DFT results

Formula; Space group; Method; Hf NQCC (absolute value) [MHz]; max. NQR freq. (Hf) [MHz]; Electric field gradient Vzz at Sb [×10²¹ V/m²]; Asymmetry parameter of the electric field gradient at Sb; Sb NQCC (absolute value) [MHz]; max. NQR freq. (Sb) [MHz]
MgHfSb; P4/nmm; r2SCAN; 866; 186; -6.87; 0.00; 90.2; 27.1